First-principles data

r2SCAN + spin-orbit coupling gives hole-type charge carriers in normal spinel Mg2SnO4 (Fd-3m) a Seebeck coefficient at 300 K and a carrier concentration of 1e+18 cm⁻³ of 745 uV/K, a Seebeck coefficient at 300 K and a carrier concentration of 1e+19 cm⁻³ of 547 uV/K, a Seebeck coefficient at 300 K and a carrier concentration of 1e+20 cm⁻³ of 350 uV/K and a Seebeck coefficient at 300 K and a carrier concentration of 1e+21 cm⁻³ of 162 uV/K. HSE06 + spin-orbit coupling gives hole-type charge carriers in rock-salt MgO a Seebeck coefficient at 300 K and a carrier concentration of 1e+18 cm⁻³ of 688 uV/K, a Seebeck coefficient at 300 K and a carrier concentration of 1e+19 cm⁻³ of 490 uV/K, a Seebeck coefficient at 300 K and a carrier concentration of 1e+20 cm⁻³ of 297 uV/K and a Seebeck coefficient at 300 K and a carrier concentration of 1e+21 cm⁻³ of 129 uV/K. r2SCAN + spin-orbit coupling gives hole-type charge carriers in Rb2Cr2O7 (C2/c) (remark: The holes are so heavy that they may hop rather than move in bands, which the calculation assumes) a Seebeck coefficient at 300 K and a carrier concentration of 1e+18 cm⁻³ of 801 uV/K, a Seebeck coefficient at 300 K and a carrier concentration of 1e+19 cm⁻³ of 603 uV/K, a Seebeck coefficient at 300 K and a carrier concentration of 1e+20 cm⁻³ of 404 uV/K and a Seebeck coefficient at 300 K and a carrier concentration of 1e+21 cm⁻³ of 208 uV/K. r2SCAN + spin-orbit coupling gives electrons in Sr5P4 (Cmce) (remark: The undoped crystal's own electrons and holes change the coefficient by 10 μV/K or more up to 10¹⁸ per cm³ at 900 K, and the second set's often at heavier doping and lower temperature too. Those values hang on the gap, and on giving electrons and holes the same relaxation time. r2SCAN usually makes a gap too narrow. HSE06 gives these bands a gap of 1.49 eV) a Seebeck coefficient at 300 K and a carrier concentration of 1e+18 cm⁻³ of -709 uV/K, a Seebeck coefficient at 300 K and a carrier concentration of 1e+19 cm⁻³ of -511 uV/K, a Seebeck coefficient at 300 K and a carrier concentration of 1e+20 cm⁻³ of -315 uV/K and a Seebeck coefficient at 300 K and a carrier concentration of 1e+21 cm⁻³ of -129 uV/K.